Formula & Space group & Method & Remark & Frequency of the highest phonon mode [cm-1] \\
\hline
Ba2Ta15O32 & R-3 & DFT (r2SCAN) & may be too low, without LO-TO splitting & 886 \\
ScFe2Si2 & Pbcm & DFT (r2SCAN) & may be too low, without LO-TO splitting & 507 \\